## Ba6Mg2In in Fmmm
BLYP results
density of states within about 0.2 eV of the Fermi energy: 0.835 states/eV per atom

## TiAlH6 in R-3, same cell size and shape as CrAlH6
PBEsol+SOC results
density of states within about 0.2 eV of the Fermi energy: 0.397 states/eV per atom
largest local spin magnetic moment μ_spin: 0.826 Bohr magnetons
magnitude of the largest atomic orbital magnetic moment: 0.023 Bohr magnetons